{"compound": "monoclinic CdTi5Nb6O26(001) surface", "space_group": "P2/m", "system": "on: cation", "method": "r²SCAN", "adsorption energy E_ads of H2O on a surface metal or metalloid cation [eV]": -0.77, "adsorption energy E_ads of NH3 on a surface metal or metalloid cation [eV]": -0.92, "E_ads(H2O) − E_ads(NH3) on a metal or metalloid ion [eV]": 0.15}